First-principles data

According to PBEsol+DMFT, ordered W$_{0.5}$Mo$_{0.5}$ [Fd$\bar{3}$m] has an electronic specific heat coefficient of 1.500 mJ/(mol K²).
According to r²SCAN+rVV10, defect chalcopyrite HgGa2Se4 [I-4] has a vibrational entropy at 50 K of 47.6 J/(mol K), a vibrational entropy at 100 K of 112.0 J/(mol K), a vibrational entropy at 200 K of 209.3 J/(mol K), a vibrational entropy at 298 K of 273.7 J/(mol K), a vibrational entropy at 600 K of 392.0 J/(mol K) and a vibrational entropy at 1000 K of 480.9 J/(mol K).
According to r2SCAN, the uranium neptunium tantalum nitride U$_2$Np$_3$TaN$_6$ [C2/m] has a convex hull distance ΔE$_{hull}$ of 16 meV/atom, a cohesion energy of 6.58 eV atom⁻¹, a DOS at the Fermi level of 0.51 per eV per atom, a bare Sommerfeld coefficient of 14.3 mJ/(mol K²), a calculated density of 14.48 g/cm^3 and a ΔE$_f$ with SOC of -1.541 eV atom⁻¹.
At the r2SCAN level, intermetallic Au$_4$Ga$_3$ [I4/mmm] shows a convex hull distance ΔE$_{hull}$ of 59 meV/atom, a cohesion energy of 3.31 eV atom⁻¹, a DOS at the Fermi level of 0.21 per eV per atom, a bare Sommerfeld coefficient of 3.50 mJ/(mol K²), a calculated density of 13.63 g/cm^3 and a ΔE$_f$ with SOC of -0.145 eV atom⁻¹.
At the r2SCAN level, Pd8Bi4S [Pmm2] shows a convex hull distance ΔE$_{hull}$ of 105 meV/atom, a cohesion energy of 3.65 eV atom⁻¹, a DOS at the Fermi level of 0.50 per eV per atom, a bare Sommerfeld coefficient of 15.2 mJ/(mol K²), a calculated density of 11.55 g/cm^3 and a ΔE$_f$ with SOC of -0.148 eV atom⁻¹.
According to PBEsol+DMFT, intermetallic CoPd$_3$Zn$_4$ [P4/mmm] has an electronic specific heat coefficient of 7.560 mJ/(mol K²).
At the r²SCAN+rVV10 level, the thallium protactinium neptunium selenide Tl$_2$PaNpSe$_4$ [P2/m] shows a convex hull distance ΔE$_{hull}$ of 74 meV/atom, a cohesion energy of 4.65 eV atom⁻¹, a DOS at the Fermi level of 0.36 per eV per atom, a bare Sommerfeld coefficient of 6.72 mJ/(mol K²), a calculated density of 8.41 g/cm^3 and a ΔE$_f$ with SOC of -1.177 eV atom⁻¹.
According to r2SCAN, intermetallic ScZr$_2$Ir [Immm] has a convex hull distance ΔE$_{hull}$ of 86 meV/atom, a cohesion energy of 6.17 eV atom⁻¹, a DOS at the Fermi level of 0.75 per eV per atom, a bare Sommerfeld coefficient of 7.12 mJ/(mol K²), a calculated density of 8.56 g/cm^3 and a ΔE$_f$ with SOC of -0.537 eV atom⁻¹.
At the PET-OMAD-S (machine-learned potential) level, the magnesium beryllium phosphide MgBe$_2$P$_2$ [P$\bar{3}$m1] shows an entropy at 298.15 K of 91.95 J/(mol K).
At the r2SCAN level, intermetallic Mg$_3$PdAu [Cmcm] shows a convex hull distance ΔE$_{hull}$ of 37 meV/atom, a cohesion energy of 3.09 eV atom⁻¹, a DOS at the Fermi level of 0.28 per eV per atom, a bare Sommerfeld coefficient of 3.30 mJ/(mol K²), a calculated density of 7.16 g/cm^3 and a ΔE$_f$ with SOC of -0.562 eV atom⁻¹.
According to r2SCAN, the niobium cobalt phosphide Nb$_4$CoP [P4/mcc] has a heat capacity C$_v$ at 50 K of 27.0 J/(mol K), a heat capacity C$_v$ at 100 K of 81.6 J/(mol K), a heat capacity C$_v$ at 200 K of 124.8 J/(mol K), a heat capacity C$_v$ at 298 K of 137.4 J/(mol K), a heat capacity C$_v$ at 600 K of 146.4 J/(mol K) and a heat capacity C$_v$ at 1000 K of 148.8 J/(mol K).
According to r2SCAN, intermetallic Cu$_2$Au$_8$Sn [Cmmm] has a convex hull distance ΔE$_{hull}$ of 71 meV/atom, a cohesion energy of 3.47 eV atom⁻¹, a DOS at the Fermi level of 0.29 per eV per atom, a bare Sommerfeld coefficient of 7.5 mJ/(mol K²), a calculated density of 15.74 g/cm^3 and a ΔE$_f$ with SOC of 0.023 eV atom⁻¹.
According to r2SCAN, intermetallic CoPt$_9$Ga$_2$ [P4/mmm] has a convex hull distance ΔE$_{hull}$ of 23 meV/atom, a cohesion energy of 5.47 eV atom⁻¹, a DOS at the Fermi level of 0.71 per eV per atom, a bare Sommerfeld coefficient of 20.2 mJ/(mol K²), a calculated density of 18.27 g/cm^3 and a ΔE$_f$ with SOC of -0.314 eV atom⁻¹.
According to r2SCAN, the lithium strontium calcium antimonide Li$_4$Sr$_2$CaSb$_4$ [Immm] has a convex hull distance ΔE$_{hull}$ of 1 meV/atom, a cohesion energy of 3.04 eV atom⁻¹, a DOS at the Fermi level of 0.09 per eV per atom, a bare Sommerfeld coefficient of 2.3 mJ/(mol K²), a calculated density of 4.38 g/cm^3 and a ΔE$_f$ with SOC of -1.025 eV atom⁻¹.
According to r2SCAN, intermetallic Ca$_5$MgGa$_6$ [Immm] has a convex hull distance ΔE$_{hull}$ of 78 meV/atom, a cohesion energy of 2.87 eV atom⁻¹, a DOS at the Fermi level of 0.31 per eV per atom, a bare Sommerfeld coefficient of 8.8 mJ/(mol K²) and a calculated density of 3.84 g/cm^3.
According to PBEsol+DMFT, the zirconium niobium aluminum carbide Zr$_3$NbAl$_2$C$_2$ [P$\bar{3}$m1] (ordering with P$\bar{3}$m1 symmetry, 0% of pairs unlike) has an electronic specific heat coefficient of 4.752 mJ/(mol K²).